{"compound": "ZrTa₂B₆", "space_group": "#191", "method": "r2SCAN meta-GGA", "average QTAIM atomic volume of Zr [Å³]": 11.0, "average QTAIM atomic volume of Ta [Å³]": 11.8, "average QTAIM atomic volume of B [Å³]": 8.4}
{"compound": "In₀.₇₅Ga₀.₂₅As/In₀.₅Al₀.₃₇₅Ga₀.₁₂₅As heterostructure on In₀.₅Al₀.₅As(001)", "method": "HSE06 + SOC", "conduction-band offset (In₀.₅Al₀.₃₇₅Ga₀.₁₂₅As minus In₀.₇₅Ga₀.₂₅As) [eV]": 0.483, "valence-band offset (In₀.₇₅Ga₀.₂₅As minus In₀.₅Al₀.₃₇₅Ga₀.₁₂₅As) [eV]": 0.276, "calculated band gap of In₀.₇₅Ga₀.₂₅As [eV]": 0.450, "calculated band gap of In₀.₅Al₀.₃₇₅Ga₀.₁₂₅As [eV]": 1.21}
{"compound": "Ti₄InSnC₂", "space_group": "#187", "method": "HSE06 hybrid DFT", "volume per atom [Å3/atom]": 14.7}
{"compound": "SmScSe₃", "space_group": "#63", "method": "HSE06 hybrid DFT", "remark": "4f levels left out", "calculated VBM–CBM gap [eV]": 0.86}
{"compound": "K₂FeP₂S₆", "space_group": "#14", "method": "r2SCAN meta-GGA", "bulk modulus [GPa]": 18}
{"compound": "Zn₂Sn₂Sb₃P", "space_group": "#5", "system": "at 300 K", "method": "r2SCAN+rVV10", "lattice thermal conductivity [W/(m·K)]": 10, "lattice thermal conductivity without isotope scattering [W/(m·K)]": 11, "phonon thermal conductivity for a grain size of 100 nm [W/(m·K)]": 4.5, "lattice contribution to the thermal diffusivity [mm²/s]": 7.7, "constant-volume heat capacity [MJ/(m³ K)]": 1.37, "heat-capacity-weighted anharmonic linewidth (% of frequency)": 0.79}
{"compound": "Ca₃La", "space_group": "#129", "method": "r2SCAN meta-GGA", "calculated VBM–CBM gap [eV]": 0.00}
{"compound": "Pm-3m LaCd(111) on P42/mnm TiO2(101)", "method": "r2SCAN+rVV10", "smallest cross-interface atomic separation [angstrom]": 2.27, "interfacial dipole [eV]": -2.18}
{"compound": "BaNi₃Sn₂", "space_group": "#194", "method": "r2SCAN meta-GGA", "small-sphere absorption in water over the 400–700 nm range [μm²/μm³]": 24, "small-sphere absorption in water over the 700–1350 nm range [μm²/μm³]": 8.4}
{"compound": "Sr₆Te₂S₃Se", "space_group": "#5", "method": "GGA-PBEsol", "volume per atom [Å3/atom]": 30.2}
{"compound": "C₁₄H₁₃CoNO₇", "space_group": "#2", "method": "r2SCAN+rVV10", "stiffness coefficient c11 [GPa]": 32.4, "stiffness coefficient c12 [GPa]": 13.4, "stiffness coefficient c13 [GPa]": 22.2, "stiffness coefficient c22 [GPa]": 32.1, "stiffness coefficient c23 [GPa]": 5.8, "stiffness coefficient c33 [GPa]": 56.1}
{"compound": "Zr₃Ru₆SnGe₂", "space_group": "#71", "method": "PET-OMat-S (machine-learned potential)", "G_Hill [GPa]": 97.92, "E_Hill [GPa]": 252.2, "highest Γ-point phonon frequency of the simulation cell [cm-1]": 245.5, "alloy formation enthalpy from the Fm-3m parent compounds ZrRu₂Sn and ZrRu₂Ge [meV/atom]": 8.766, "Hill-averaged Poisson ratio": 0.288, "polycrystalline P-wave velocity [km/s]": 5.757}
{"compound": "Ta₂MnPt₉", "space_group": "#123", "system": "on the lattice of Zr2MnPt9", "method": "SevenNet-l3i5 (machine-learned potential)", "C44 [GPa]": 45.46, "Hill-averaged Poisson ratio": 0.385, "polycrystalline P-wave velocity [km/s]": 3.796, "v_t (polycrystal) [km/s]": 1.641, "elastic-constant Debye temperature T_D [K]": 217.6}
{"compound": "silicon monophosphide", "space_group": "#166", "system": "two-dimensional (2D) nanosheet, 3 layers", "method": "PET-MAD-S 1.6+D3(BJ) (machine-learned potential)", "energy of cleavage [J/m2]": 0.30}
{"compound": "MgPb₃S₂Se₂", "space_group": "#160", "method": "HSE06 hybrid DFT", "calculated VBM–CBM gap [eV]": 0.67}
{"compound": "Zn(0001) on HfO2(001) (tetragonal zirconia structure)", "method": "r2SCAN+rVV10", "remark": "this method failed a lab check: a work of adhesion's change between two substrates", "interface separation energy [J/m2]": 0.46, "work of adhesion (limited to the metal's work of cohesion) [J/m2]": 0.46, "contact angle [deg]": 102}